crystal; symmetry; case; measured; method; result
InSe; -; sheet, two layers, parallel, Se over a hollow; -; PET-OMAD-S+D3(BJ) (machine-learned potential); interlayer binding energy of the bilayer 0.487 J/m2
orthorhombic DyRuSi; Pnma, #62; -; -; DFT-PBE; V/N 18.0 Å³ per atom
tetragonal Th2N2Te; I4/mmm, #139; -; density = 9.44 g/cm³ ((Na0.25Bi0.75)2O2Cl type, X-ray density); DFT (r2SCAN); "density 9.28 g/cc; energy relative to competing phases -368 meV atom⁻¹; E_coh per atom 6.83 eV per atom"
monoclinic VReO6; C2, #5; -; -; hybrid DFT (HSE06); calculated smallest valence-to-conduction band separation at the same k-point 3.02 eV
orthorhombic Cs2PtICl3; Amm2, #38; -; -; hybrid DFT (HSE06); calculated bandgap 3.07 eV
Al3NP2; P3m1; -; -; PET-OMat-S (machine-learned potential); V/N 17.2 Å³ per atom
fluorite-type PtAl2; Fm-3m, #225; +3% isotropic strain within the (110) plane; -; DFT-PBEsol; "lowest ω_opt(Γ) (< 0 if imaginary) 217.7 cm⁻¹; electron-phonon interaction constant lambda 0.444; electron mean free path (EMFP) at room temperature 12.31 nm"
Ag2TaNbO6; R3; -; -; DFT (r2SCAN); calculated bandgap 2.30 eV